Computed values

GAM predicts that Zn2CuAl2Te6 [#1] (remark: doubtful: it includes the strain energy of another functional's geometry) has an energy of mixing from Zn3Al2Te6 and Cu3Al2Te6 in the R3 structure of 13.19 meV/atom.